DFT (r2SCAN) run on orthorhombic BaY5Ag6 in Cmmm finished: states at the Fermi level per eV per atom of its element (Ba 5d) = 0.81, states at the Fermi level per eV per atom of its element (Y 4d) = 0.89, states at the Fermi level per eV per atom of its element (Ag 4d) = 0.056
DFT (r2SCAN) run on cubic Na3PO4 in P-43n finished: volume = 12.8 Å³/atom
DFT (r2SCAN) run on tetragonal LaMg4Ge2 in P4_2/mnm finished: permittivity at 633 nm (ε1) = -0.99, permittivity at 633 nm (ε2) = 22
r2SCAN+rVV10 run on NdTe3 in Cmcm finished: barrier to sliding = 3.94 meV/Å², barrier to sliding, at the harder gap if there are two = 3.94 meV/Å²
hybrid DFT (HSE06) run on orthorhombic GeSi3C3Sn in Amm2 finished: density of states within about 0.2 eV of the Fermi level = 0.057 states/eV per atom
DFT (r2SCAN) run on Au2Zn2Sn in I4/mmm finished: mean Bader charge (Au) = -0.78 e, mean Bader charge (Zn) = 0.46 e, mean Bader charge (Sn) = 0.65 e
DFT (r2SCAN) run on orthorhombic Ni5Pt6As in Immm finished: mean Bader basin volume (Ni) = 10.0 Å³, mean Bader basin volume (Pt) = 16.5 Å³, mean Bader basin volume (As) = 13.1 Å³
DFT (r2SCAN) run on Sr0.938Ni0.062O in Fm-3m, random alloy finished: mixing energy = 44.1 meV/atom, interaction parameter = 1.505 eV per shared site, net spin moment = 0.00 μB/atom, density = 4.98 g/cm³, volume above Vegard's law = 2.4 %